| compound | space group | theory | lowest plasmon energy (best-conducting or mean polarization) [eV] |
|---|---|---|---|
| PbIn₂CdBa | I4mm, #107 | r2SCAN, for the best-conducting or the mean polarisation | 9.54 |